First-principles data

compound & space group & method & valence band edge splitting ΔE$_{v}$ between spin channels [eV] & absolute difference between majority- and minority-spin CBM energies [eV] \\
\hline
CmTiO$_{3}$ & No. 62 & r²SCAN+U & 2.11 & 0.54 \\
NpSr$_{2}$K$_{3}$O$_{6}$ & No. 12 & r²SCAN+U & 1.59 & 0.58 \\
EuSn3I8 & R-3m & r²SCAN+rVV10 & 1.67 & 0.00 \\
MnSb$_{4}$O$_{6}$Cl$_{2}$ & No. 19 & r²SCAN+U & 0.07 & 0.01 \\
Ag$_{5}$CaF$_{8}$ & No. 82 & DFT-r2SCAN & 0.07 & 1.17 \\
CaBi2GaO6 & R3 & DFT-r2SCAN & 0.27 & 3.20 \\
nickel perrhenate & No. 12 & r²SCAN+U+rVV10 & 0.17 & 0.16 \\
C28H22CuF12N8OP2 & C2 & r²SCAN+rVV10 & 0.70 & 0.41 \\
PaFr$_{2}$Br$_{6}$ & No. 225 & r²SCAN+rVV10 & 2.41 & 0.49 \\
CoLiNaBr$_{4}$ & No. 82 & r²SCAN+U+rVV10 & 0.27 & 1.31 \\
Rb3Ce2PuSe6 & C2/m & r²SCAN+rVV10 & 1.59 & 0.79 \\
V$_{3}$Nb$_{2}$Fe$_{3}$Li$_{4}$O$_{16}$ & No. 1 & r²SCAN+U & 0.02 & 0.21 \\